First-principles data

[r²SCAN+rVV10] Ir(111) [Fm-3m]/InN(0001)A [P63mc] interface: shortest distance across = 1.95 Å, interface dipole = 0.707 eV
[r²SCAN+rVV10] TaAu2 (Cmcm, No. 63): plasma frequency along a = 2.39 eV, plasma frequency along b = 2.69 eV, plasma frequency along c = 5.80 eV, highest plasma frequency of any direction = 5.80 eV